{"formula": "tetragonal V2RhAl2", "sg": "I4/mmm", "xc": "r²SCAN", "imaginary dielectric function ε2 (interband only) at 0.5 eV": 39, "imaginary dielectric function ε2 (interband only) at 0.75 eV": 32, "imaginary dielectric function ε2 (interband only) at 1 eV": 22, "imaginary dielectric function ε2 (interband only) at 1.25 eV": 18, "imaginary dielectric function ε2 (interband only) at 1.5 eV": 17, "imaginary dielectric function ε2 (interband only) at 2 eV": 19}
{"formula": "tetragonal Cd2OS", "sg": "I-42d", "xc": "r²SCAN", "energy separation ΔE to the next valence band [eV]": 0.07}
{"formula": "Zn2BeSe3", "sg": "Cmc21", "xc": "HSE06", "theoretical band-gap energy [eV]": 3.22}
{"formula": "Mg3HfNi4", "sg": "P4/mmm", "xc": "r²SCAN", "theoretical Eg^SOC [eV]": 0.00}